Simulation summary

| Crystal | Space group | System | Method | Remark | Result |
|---|---|---|---|---|---|
| NaLi2US4 | I-4m2 | - | r²SCAN | - | energy above hull 42 meV/atom; cohesive energy 4.24 eV/atom; density 4.19 g/cm³; formation energy with spin-orbit coupling -1.563 eV/atom |
| PbBi2S4 | R-3m | - | r²SCAN | - | hole mass (harmonic mean over directions) 0.663 m_e |
| CoV$_{5}$(010) slab | Cmmm, orthorhombic | 12.2 Å film | r²SCAN | - | work function 4.85 eV |
| InRh$_{5}$Sc$_{2}$Ge$_{2}$ | P4/mbm, tetragonal | - | r²SCAN | - | states at the Fermi level 0.32 per eV per atom |
| rhombohedral germanium telluride | - | germanium-site antimony, in the growth that favours it most | r2SCAN+rVV10 with HSE06 band edges | further charges may be stable | formation energy with Fermi level in mid gap 0.69 eV |
| Ca2ScWO6 | P21/c | (10-1) surface, ending in O over O and O | r2SCAN+U | - | moment within spheres of topmost atoms (W) 0.30 μB |
| Na2SrCeBr8 | P2/m | - | r2SCAN+rVV10 shifted to the HSE06 gap | - | calculated onset above band gap 0.17 eV; onset of direct absorption at 10 per μm 2.69 eV; direct absorption at 589 nm 8.1 per μm; efficiency of an ideal solar cell 0.5 μm thick by direct absorption 21.9 % |
| ScAuAl | P-62c | +1.6% biaxial strain in the (10-10) plane | r²SCAN | - | density of states within about 0.4 eV of the Fermi level 0.451 states/eV per atom; mean in-plane stress, positive in tension 2.862 GPa |
| RuPSe | P2$_{1}$/c, monoclinic | selenium-site chlorine | r2SCAN with HSE06 band edges | - | transition level above valence band (+1/0) 0.45 eV; transition level below conduction band (+1/0) 0.36 eV; transition level above valence band (0/-1) 0.71 eV; transition level below conduction band (0/-1) 0.11 eV |
| PdAu$_{4}$La | F$\bar{4}$3m, cubic | - | HSE06 | - | lowest optical phonon at the zone centre (negative if imaginary) 39.67 cm⁻¹ |
| VSnNb$_{2}$S$_{8}$ | Pmm2, orthorhombic | - | r2SCAN+D3(BJ) | - | formation energy -0.90 eV/atom |
| InBa$_{2}$O$_{3}$F | P4/nmm, tetragonal | indium-site magnesium | r2SCAN with HSE06 band edges | further charges may be stable | unpaired electrons (charge 0) 1; unpaired electrons (charge -1) 0.00 |
| Sr2Pd | I4/mmm | - | r²SCAN | - | formation energy -0.40 eV/atom |
| Li$_{2}$CsTeI | I4mm, tetragonal | - | r2SCAN+rVV10 | - | electron density of states mass 0.44 m_e; effective density of conduction states at 300 K 7.2e+18 per cm³; distance to the next conduction band 0.52 eV; hole mass 1.6 m_e; hole density of states mass 8.0 m_e; effective density of valence states at 300 K 5.6e+20 per cm³ |
| Ga$_{4}$Pt$_{3}$TiLa$_{2}$ | P$\bar{4}$m2, tetragonal | - | r²SCAN | - | states at Fermi level with spin-orbit coupling 0.60 per eV per atom |
| calcium metasilicate | P2$_{1}$/m, monoclinic | - | r²SCAN | - | strongest infrared line 894 cm-1; strongest infrared line's intensity 451 km/mol; total infrared intensity 3362 km/mol; highest polar longitudinal frequency 1119 cm-1 |